MACE-MPA-0 (machine-learned potential) gives CoPt5GeSi5 (Pm) a unit cell volume (Z = 1) of 171.1 Å³.
r²SCAN predicts that TiVGe2 (P4/mmm) has a cell volume of 65.60 Å³ and a number of atoms in the cell of 4.
optB88-vdW predicts that AuSbO2 (P6_3/mmc) has a cell volume V of 144.2 Å³, a number of formula units Z of 2 and a volume per atom of 18.03 Å³.
HSE predicts that CdSnGeO5 (C2/c) has a volume of the unit cell of 413.5 Å³ and a number of formula units Z of 4.
GGA-PBE predicts that InScAl2O6 (P2_1/c) has a volume of the conventional unit cell (20 atoms) of 225.1 Å³.
r²SCAN predicts that LuSc4N5 (R-3m) has a unit cell volume (hexagonal axes, 30 atoms) of 352.5 Å³.
PET-MAD-S 1.6+D3(BJ) (machine-learned potential) gives HfTiS4 (P2/m) a unit cell volume (6 atoms) of 123.8 Å³.
PET-OMAD-S (machine-learned potential) gives In4AlSb3P2 (Cm) a unit cell volume of 587.9 Å³, a number of formula units Z of 2 and a volume per atom of 29.39 Å³.
r²SCAN gives Sr2Au3Ge (R-3m) a volume of the unit cell (hexagonal axes, Z = 3) of 407.8 Å³.
r²SCAN predicts that LiNb2O5 (Cmcm) has a unit cell volume of 400.6 Å³ and a number of atoms in the cell of 32.
r2SCAN+rVV10 predicts that molybdenum tetraboride (Immm) has a cell volume V of 84.70 Å³ and a number of formula units Z of 2.
r²SCAN gives La2V2Ge3 (Cmcm) a unit-cell volume (28 atoms) of 608.2 Å³.
GGA-PBE predicts that AuGa2 (P-3m1) has a volume of the unit cell (3 atoms) of 56.28 Å³.
r²SCAN predicts that BaSrBi2O6 (R3) has a volume of the unit cell (hexagonal axes) of 486.6 Å³ and a number of formula units Z of 3.
r²SCAN gives LaZrNO2 (Pmma) a unit cell volume (10 atoms) of 144.4 Å³ and a volume per atom of 14.44 Å³.
GGA-PBEsol gives Sc4Ta3N5 (P-3m1) a volume of the conventional unit cell (Z = 1) of 146.2 Å³ and a volume per atom of 12.18 Å³.